DFT results

r2SCAN meta-GGA gives ScSi2 (I41/amd) a volume of the unit cell (12 atoms) of 207.2 Å³.
DFT (PBE) predicts that NiFe₃P₂ (Pmc2₁) has a volume of the unit cell (Z = 2) of 132.4 Å³.